First-principles data

Calculations on AlC3Ta4 MAX phase with r2SCAN yield an elongation of the equilibrium crystal habit of 1.16, an equilibrium morphology flatness of 1, an area fraction of the dominant facet family in the Wulff shape of 48 %, an area-weighted mean surface energy from the Wulff construction of 2.367 J m⁻², a formation energy of a 5-nanometer particle of -0.413 eV/atom and a sphericity (Wulff construction) of 0.92. Calculations on ordered HgSe0.5S0.5 (P-4m2, no. 115) with r2SCAN+rVV10 yield an elongation of the equilibrium crystal habit of 1, an equilibrium morphology flatness of 1.022, an area fraction of the dominant facet family in the Wulff shape of 43 %, an area-weighted mean surface energy from the Wulff construction of 0.29 J m⁻², a formation energy of a 5-nanometer particle of -0.145 eV/atom and a sphericity (Wulff construction) of 0.92.